DD-RSH-CAM with spin-orbit coupling predicts that ZnAl2GeN4 in Pmn21, No. 31 has a calculated excess of the smallest direct bandgap over the fundamental bandgap at the DD-RSH-CAM level of 0.00 eV.

DD-RSH-CAM with spin-orbit coupling predicts that sphalerite-type CdTe has a calculated excess of the smallest direct bandgap over the fundamental bandgap at the DD-RSH-CAM level of 0.00 eV.

DD-RSH-CAM predicts that Si2H2S3 in P-421c, No. 114 has a calculated excess of the smallest direct bandgap over the fundamental bandgap at the DD-RSH-CAM level of 0.00 eV.

DD-RSH-CAM with spin-orbit coupling gives NbON in Pbca, No. 61 a calculated excess of the smallest direct bandgap over the fundamental bandgap at the DD-RSH-CAM level of 0.02 eV.

DD-RSH-CAM with spin-orbit coupling predicts that VSb3O7 in P-1, No. 2 has a calculated excess of the smallest direct bandgap over the fundamental bandgap at the DD-RSH-CAM level of 0.06 eV.

DD-RSH-CAM with spin-orbit coupling predicts that α-quartz GeO2 in P3121 has a calculated excess of the smallest direct bandgap over the fundamental bandgap at the DD-RSH-CAM level of 0.05 eV.

DD-RSH-CAM with spin-orbit coupling gives YHfF7 in P21 a calculated excess of the smallest direct bandgap over the fundamental bandgap at the DD-RSH-CAM level of 0.02 eV.